First-principles data

Compound; Symmetry; Theory; Unit-cell volume (24 atoms) [Å³]
NiPd2O3; Pm; r²SCAN; 274.3